Calculated properties

tetragonal Ga₂AsBi (space group P4̄m2, no. 115) | AM05 | unit cell volume: 110.9 Å³ | number of atoms in the cell: 4
Sr2Ti2O5 (space group Pmmm) | MACE-MPA-0 (machine-learned potential) | unit-cell volume: 122.8 Å³ | number of formula units Z: 1 | volume per atom: 13.65 Å³
tetragonal WRhCu₂ (space group P4/mmm, no. 123) | SG4 | conventional cell volume: 52.54 Å³ | number of atoms in the cell: 4
cubic BaSrZrNbO₆ (space group F4̄3m, no. 216) | r2SCAN | conventional cell volume: 560.4 Å³ | number of formula units Z: 4
monoclinic Rb₂K₂Al₃GaH₁₆ (space group C2/m, no. 12) | PBEsol | unit cell volume: 568.4 Å³ | number of formula units Z: 2 | volume per atom: 11.84 Å³
monoclinic Zr₂WCrMo₂ (space group C2/m, no. 12) | PBEsol | volume of the unit cell: 205.4 Å³ | number of formula units Z: 2
tetragonal CaCdSn₂ (space group P4/mmm, no. 123) | PBE | cell volume V: 105.2 Å³ | number of atoms in the cell: 4
tetragonal HfScCu (space group P4/mmm, no. 123) | PBEsol | unit cell volume (Z = 2): 109.9 Å³